First-principles data

hybrid DFT (HSE06) run on Ti2VC2 (titanium vanadium carbide) (R-3m) finished: average volume per atom = 11.2 Å³/atom
DFT (r2SCAN) run on CmMnAsO (P4/nmm) finished: average volume per atom = 17.9 Å³/atom
DFT (r2SCAN) run on CuZrO3 (copper zirconium oxide) (P-1) finished: average volume per atom = 13.2 Å³/atom
DFT (r2SCAN) run on Sc2In3Ga3 (Pmmm) finished: average volume per atom = 19.9 Å³/atom
DFT (r2SCAN) run on LiBaEuO3 (lithium barium europium oxide) (Cmcm) finished: average volume per atom = 15.2 Å³/atom
vdW-DF-C09 run on SrCaAuSb (strontium calcium gold antimonide) (F-43m) finished: average volume per atom = 27.4 Å³/atom
DFT (r2SCAN) run on CaGeTe2 (P4/mmm) finished: average volume per atom = 29.9 Å³/atom
rev-vdW-DF2 run on CaPtP (P63/mmc) finished: average volume per atom = 19.8 Å³/atom
MACE-MPA-0 (machine-learned potential) run on Mn3FePd2 (P4/mmm) finished: average volume per atom = 14.0 Å³/atom
HSE06+D3 run on AgHg2GaTe4 (silver mercury gallium telluride) (I-42m) finished: average volume per atom = 31.3 Å³/atom
DFT (r2SCAN) run on Cu2SiTe3 (Imm2) finished: average volume per atom = 26.0 Å³/atom
DFT (r2SCAN) run on Ti8CuC4 (titanium copper carbide) (C2/m) finished: average volume per atom = 13.2 Å³/atom
hybrid DFT (HSE06) run on Mg6Te5Se (C2/m) finished: average volume per atom = 25.0 Å³/atom
DFT (r2SCAN) run on La4Rh2Pd5 intermetallic (P2/m) finished: average volume per atom = 21.9 Å³/atom
DFT (r2SCAN) run on Zr2CuSb (P21/m) finished: average volume per atom = 20.2 Å³/atom
DFT (r2SCAN) run on Cd2Sn2As2BiSb (C2) finished: average volume per atom = 32.2 Å³/atom